DFT results

VCaCsF7 (Cmcm, #63) by r²SCAN (remark: another spin order may be lower) → total magnetic moment 1.0 μB per formula unit
Ga2Ni13Ca5 (P-3m1, #164) by r2SCAN+rVV10 (remark: the magnetic order is undecided) → total spin moment per formula unit 2.90 μB
alpha-tungsten carbide by GGA-PBE → total magnetic moment 0.00 μB per formula unit
Co2AgCu (R-3m) by HSE (remark: another spin order may be lower) → total spin moment 3.84 μB/formula unit